Formula; Symmetry; System; Method; Four-phonon contribution to the total scattering rate of heat-carrying phonons at 300 K (BTE, r2SCAN) [%]; Cutoff MFP giving half of the total lattice thermal conductivity at 300 K by the BTE with the r2SCAN meta-GGA [nm]
BS; P-3m1; temperature: 300; r2SCAN+rVV10; 2.1; 274.2
Cu2BeGeTe4; I-42m; temperature: 300; r2SCAN; 13.6; 200.6